{"formula": "ZrVH4", "sg": "R-3m", "xc": "PBE", "cell volume V (hexagonal axes, Z = 3) [Å³]": 141.5}
{"formula": "NaNbO3 (sodium niobium oxide)", "sg": "Pc", "xc": "PBEsol", "cell volume V (40 atoms) [Å³]": 475.6, "volume per atom [Å³]": 11.89}
{"formula": "Sr2Y2NaAgSe6", "sg": "Amm2", "xc": "r²SCAN", "cell volume V [Å³]": 631.1, "number of atoms in the cell": 24}
{"formula": "monoclinic YbHO2", "xc": "PBEsol", "cell volume V (Z = 2) [Å³]": 80.66}
{"formula": "CoGa2", "sg": "Fm-3m", "xc": "PET-OMat-S (machine-learned potential)", "cell volume V [Å³]": 182.7, "number of atoms in the cell": 12, "volume per atom [Å³]": 15.23}
{"formula": "NaBiF6", "sg": "Fm-3m", "xc": "r²SCAN", "remark": "doubtful", "cell volume V (Z = 4) [Å³]": 616.0}
{"formula": "ThSbN", "sg": "C2/m", "xc": "r²SCAN+rVV10", "cell volume V (Z = 4) [Å³]": 275.9}
{"formula": "Pb2SSe", "sg": "P4/nmm", "xc": "PET-OMat-S (machine-learned potential)", "cell volume V [Å³]": 228.7, "number of formula units Z": 2}
{"formula": "Sc5HfN6", "sg": "C2/m", "xc": "PET-OMat-S (machine-learned potential)", "cell volume V (24 atoms) [Å³]": 276.7}
{"formula": "HfSi2C2Sn", "sg": "P3m1", "xc": "PBEsol", "cell volume V (6 atoms) [Å³]": 88.80}
{"formula": "LuInSi2O7", "sg": "C2", "xc": "MACE-MPA-0+D3(BJ) (machine-learned potential)", "cell volume V [Å³]": 272.1, "number of atoms in the cell": 22, "volume per atom [Å³]": 12.37}
{"formula": "Cu3Au-type Ni3Sn", "xc": "r²SCAN", "cell volume V [Å³]": 50.16, "number of formula units Z": 1}